MACE-MPA-0 (machine-learned potential) gives NaCdPS4 [I-4] a volume of the conventional unit cell (Z = 2) of 377.2 Å³.